Calculated properties

Compound  Space group  Case  Functional  Remark  Result
Ni7PdPtMn3  No. 47  -  DFT-PBEsol  -  DOS within ~0.4 eV of EF 1.102 states/eV per atom; spin polarisation near the Fermi level 5.08 %; largest on-site spin moment 3.216 μB
SnAlSr2  No. 11  -  DFT (r2SCAN)  -  Al 3p orbital occupancy per atom 2.8; mean energy of the filled aluminum 3p states measured from the Fermi level -1.32 eV; Sn 5s orbital occupancy per atom 1.5; mean energy of the filled tin 5s states measured from the Fermi level -7.12 eV; Sn 5p orbital occupancy per atom 3.7; mean energy of the filled tin 5p states measured from the Fermi level -1.74 eV
δ-GaSe  -  phosphorus substitutional on selenium, 2b position, (x, y, z) = (1/3, 2/3, 0.61), growth chemical potentials giving the defect its lowest E_form  r2SCAN+rVV10 with HSE06 band edges  -  defect formation enthalpy with the Fermi energy at midgap 0.62 eV
Cu2LaTlF8  No. 97  -  DFT (r2SCAN)  -  formation energy relative to the convex hull 47 meV atom⁻¹; E_coh per atom 4.45 eV/atom; D_calc 5.55 g cm⁻³; E_form (SOC) -2.693 eV/atom
In2GaFe5  No. 123  under an applied pressure of 10 GPa  DFT-PBEsol  -  DOS within ~0.4 eV of EF 0.980 states/eV per atom; spin polarisation near the Fermi level -44.93 %; largest on-site spin moment 2.608 μB
GaCuSr2O3S  No. 129  -  DFT (r2SCAN)  -  peak center of the strongest Raman line 287 cm⁻¹; percentage of the total Raman spectral area in the strongest line 34; differential Raman cross section per unit volume of the strongest line 350 ×10⁻⁹ per cm per sr; Raman efficiency (total) 1000 ×10⁻⁹ per cm per sr; directionally averaged high-frequency permittivity 4.88
Fe2BaSe4  No. 87  -  DFT-PBEsol  not the ground state  net magnetization 0.21 μB/atom
Ir9Ta2Ti  No. 123  -  DFT (r2SCAN)  -  Ti 3d contribution to N(EF) in states per eV per Ti atom 0.19; Ta 5d contribution to N(EF) in states per eV per Ta atom 0.15; Ir 5d contribution to N(EF) in states per eV per Ir atom 0.42
Sn4CaSr3O12  No. 6  -  DFT (r2SCAN)  signs depend on the cell's orientation  lattice contribution to the linear electro-optic coefficient r62 0.23 pm/V; lattice contribution to the linear electro-optic coefficient r11 -0.14 pm/V; lattice contribution to the linear electro-optic coefficient r42 0.13 pm/V; lattice contribution to the linear electro-optic coefficient r21 0.13 pm/V; lattice contribution to the linear electro-optic coefficient r51 0.10 pm/V; lattice contribution to the linear electro-optic coefficient r13 0.09 pm/V
ZrHf3O8  No. 121  niobium substitutional on zirconium  hybrid DFT (HSE06)  -  zero-phonon line (ZPL) for hole capture at q = 0 3.83 eV; reorganisation energy λ for hole capture by a centre of charge 0 1.13 eV; mean phonon energy Eph for capture of a hole by the 0 charge state 70 meV; lower bound on the Huang–Rhys factor S for hole capture in charge state 0 16.3; classical hole capture barrier from the configuration coordinate diagram (initial charge 0) 1.61 eV; Eem (radiative h⁺ capture, initial charge 0) 2.70 eV
alpha-Si3N4  -  zinc substitutional on silicon, crystallographic site 6c, frac. coords. [0.09, 0.83, 0.29]  r2SCAN with HSE06 band edges  further charges may be stable  unpaired-spin count for q = -1 1; unpaired-spin count for q = -2 0.00
trigonal ZrSe2(0001)/rhombohedral AlF3(10-11) stack  -  -  r2SCAN+rVV10  -  work of separation 0.14 J/m^2; shortest nearest-neighbour distance across the interface 3.11 angstrom; dipole-induced potential shift at the interface -0.23 eV
PtCo2PdGe2  No. 38  under an applied pressure of 4.5 GPa  PBEsol+DMFT  -  largest long-lived d-shell local moment in the paramagnetic state 0.683 μB; largest unscreened (instantaneous) d-shell local moment 1.519 μB; ratio of the quasiparticle effective mass to the band mass 2.254
Y2O3  No. 224  -  DFT (r2SCAN)  -  net magnetization 0.00 μB/atom
MnMg3Te4  No. 115  -  r2SCAN+rVV10  -  mean Bader basin volume V_Bader of Mg 7.6 Å^3; mean Bader basin volume V_Bader of Mn 17.4 Å^3; mean Bader basin volume V_Bader of Te 55.5 Å^3
RhLaSbO  No. 129  -  DFT (r2SCAN)  -  DOS at EF with SOC 0.51 per eV per atom
Hf4CuGe4  C2/m  -  DFT (r2SCAN)  -  ε2 at 3 eV excluding the intraband (Drude) term 14; ε2 at 5 eV excluding the intraband (Drude) term 13
Sr2TeCl2  P-3m1  -  rev-vdW-DF2  -  compression modulus 36 GPa
Ca2CdSbBi  No. 36  -  hybrid DFT (HSE06)  -  unit-cell edge length a 4.694 angstrom; lattice parameter b 17.80 angstrom; c-axis lattice parameter 7.333 angstrom; D_calc 5.675 g cm⁻³; mean distance to the closest neighbouring atom 3.036 angstrom
FeVTi4  No. 12  -  DFT (r2SCAN)  -  Ti 3d orbital occupancy per atom 3.0; mean energy of the filled titanium 3d states measured from the Fermi level -1.45 eV; V 3d orbital occupancy per atom 3.9; mean energy of the filled vanadium 3d states measured from the Fermi level -1.39 eV; Fe 3d orbital occupancy per atom 6.9; mean energy of the filled iron 3d states measured from the Fermi level -2.00 eV
SnNi4Y  No. 65  -  hybrid DFT (HSE06)  -  lowest optical phonon frequency at Γ (imaginary shown as negative) 81.27 cm⁻¹
Ti3WAl  C2/m  -  DFT (r2SCAN)  -  DOS at EF 0.84 per eV per atom
GaPtNi  No. 194  -  DFT (r2SCAN)  -  CIE L* 80; a* -2; color parameter b* 5; chroma in the CIE L*a*b* colour space 5
F-43m SiC(110) on Pmn21 Te2SO7(010)  -  -  r2SCAN+rVV10  -  work of separation 0.368 J/m^2; shortest nearest-neighbour distance across the interface 1.73 angstrom; dipole-induced potential shift at the interface -0.0231 eV
YLiCsTe3  No. 63  -  DFT (r2SCAN)  -  plasma energy (minimum over polarisation directions) 1.13 eV; ratio of the two largest principal plasma energies (smaller/larger) 0.59; solar absorption efficiency of a flat surface 72 %; −ε1/ε2 at 1550 nm 0.84; R at 1550 nm 62 %; absolute reflectance anisotropy between polarizations at 1550 nm 42 points
La2ThSe5  Pnma  -  DFT (r2SCAN)  -  r²SCAN energy gap without spin-orbit interaction 1.44 eV
Ni3Cu3Ga2  Pmmm  -  hybrid DFT (HSE06)  without LO-TO splitting  highest phonon wavenumber at q = 0 (without LO–TO splitting) 263 cm⁻¹
NiCaSi3  No. 107  -  DFT (r2SCAN)  -  absolute value of the nuclear quadrupole coupling constant of nickel 7.16 MHz; max. NQR freq. (Ni) 3.58 MHz
GaAuSe2  No. 122  lattice parameters set to AgGaSe2 values  PET-MAD-S 1.6 (machine-learned potential)  -  lowest optical phonon frequency at Γ (imaginary shown as negative) -35.06 cm⁻¹
Sn2MnRa3O9  No. 164  -  r2SCAN+U shifted to the HSE06 gap  -  calculated optical absorption onset relative to Eg 0.40 eV; absorption threshold for vertical transitions at α = 10 μm⁻¹ 2.50 eV; 589 nm absorption coefficient due to k-conserving transitions 0.42 per μm; ideal solar cell efficiency for a 0.5 μm thick absorber with direct absorption only 16.0 %
wurtzite InP  P63mc  V on In's site, in the growth that favours it most  r2SCAN+rVV10 with HSE06 band edges  -  ΔEf(q = +2) with the Fermi energy at the VBM 1.73 eV; ΔEf(q = +1) with the Fermi energy at the VBM 1.49 eV; ΔEf(q = 0) with the Fermi energy at the VBM 1.56 eV; ΔEf(q = -1) with the Fermi energy at the VBM 3.05 eV; ΔEf(q = -2) with the Fermi energy at the VBM 5.36 eV
Al2RhCo  No. 123  -  DFT (r2SCAN)  -  DOS at EF 0.18 per eV per atom